ZrOsSi (Pnma) by PBE => total spin moment per formula unit 0.00 μB
RhPSe (Pca21) by r2SCAN => total spin moment 0.00 μB/formula unit
cupromolybdite (Cu3Mo2O9) by r2SCAN => magnetic moment per formula unit 0.00 μB
Bi2MnFeO6 (R3) by PBEsol (remark: another spin order may be lower) => total magnetization per formula unit 7.00 μ_B